First-principles data

According to DFT-r2SCAN, Pd2Cu3Zn3 in Pmmm has a cell volume V (8 atoms) of 104.2 Å³. At the PBE+D3(BJ) level, Sc₂Sb₂SeTe₅ in R3m shows a unit cell volume (hexagonal axes) of 864.3 Å³ and a number of formula units Z of 3. At the DFT-r2SCAN level, HfTaNbAu in F-43m shows a cell volume of 293.0 Å³, a number of atoms in the cell of 16 and a volume per atom of 18.31 Å³. At the PBEsol+D3(BJ) level, sphalerite-type CdTe shows a unit cell volume (8 atoms) of 260.9 Å³. At the DFT-PBE level, K₃SmGa₃B₁₂S₁₂I in P6₃22 shows a volume of the conventional unit cell (Z = 2) of 1381 Å³. According to r²SCAN+rVV10, Sr2CoO4 in I4/mmm has a volume of the conventional unit cell of 175.7 Å³ and a number of formula units Z of 2. At the PET-OMat-S (machine-learned potential) level, AgPd in P3m1 shows a unit cell volume of 65.73 Å³ and a number of formula units Z of 2. According to r²SCAN-L, Pd₃S in Cmcm has a conventional cell volume of 258.6 Å³ and a number of atoms in the cell of 16. At the DFT-PBEsol level, CdLaScO4 in I4mm shows a unit cell volume (Z = 2) of 198.7 Å³. According to PET-OMat-S+D3(BJ) (machine-learned potential), Al₃P₂As in Imm2 has a volume of the unit cell of 252.5 Å³, a number of formula units Z of 2 and a volume per atom of 21.04 Å³. According to PET-OMAD-S (machine-learned potential), rock salt GaN has a conventional cell volume of 75.28 Å³, a number of atoms in the cell of 8 and a volume per atom of 9.410 Å³. According to DFT-PBEsol, Ga3NP2 in I-4m2 has a conventional cell volume (Z = 2) of 201.9 Å³. At the DFT-PBEsol level, Ir₃RhAl₁₂ in Imm2 shows a cell volume V (Z = 2) of 487.3 Å³. According to DFT-HSE06, SmScO₃ in Pnma has a unit cell volume (20 atoms) of 252.8 Å³. According to DFT-HSE06, ordered Hf₀.₅Zr₁.₅Pd in P4mm has a unit cell volume of 119.1 Å³ and a number of atoms in the cell of 6. According to DFT-r2SCAN, Ho₂ScHfRe₆Os₂ in P3m1 has a unit cell volume (Z = 1) of 210.4 Å³ and a volume per atom of 17.53 Å³.